First-principles data

Calculations on Hf₈Zr₄AlGa₃ (space group Fmm2) with PET-OMat-S (machine-learned potential) yield a volume of the conventional unit cell of 1336 Å³ and a number of atoms in the cell of 64.
Calculations on TiTaRu₂Ga₄ (space group P4mm) with DFT-PBEsol yield a volume of the conventional unit cell (8 atoms) of 123.8 Å³.
With DFT-r2SCAN, we obtain for SrGa₂Sn₃ (space group Pnma) a volume of the unit cell (Z = 4) of 674.2 Å³.
With DFT-PBE, we obtain for wurtzite indium(III) phosphide (space group P6₃mc) a unit cell volume (Z = 2) of 105.3 Å³.
Calculations on HfWC₂ (space group R-3m) with DFT-PBE yield a conventional cell volume (hexagonal axes, 12 atoms) of 136.3 Å³ and a volume per atom of 11.36 Å³.
Calculations on NbIr₃B₂ (space group P6/mmm) with DFT-PBE yield a unit cell volume of 76.80 Å³, a number of formula units Z of 1 and a volume per atom of 12.80 Å³.
Calculations on Ta4Se9 (space group P3m1) with r²SCAN+rVV10 yield a unit cell volume (13 atoms) of 330.3 Å³ and a volume per atom of 25.41 Å³.
With rSCAN, we obtain for TlSbTe2 (space group R-3m) a cell volume V (hexagonal axes) of 411.4 Å³ and a number of formula units Z of 3.